First-principles data

r2SCAN predicts that the monoclinic AgPd(SO$_4$)$_2$ (100) surface in C2/m (terminated by O over O and S, from the bulk band edges) has a surface IP of 7.9 eV. r²SCAN+rVV10 gives monoclinic Ca$_6$Bi$_2$AsP in P2$_1$/c an average Bader charge of Ca of 1.41 e, an average Bader charge of Bi of -2.07 e, an average Bader charge of As of -2.14 e and an average Bader charge of P of -2.17 e.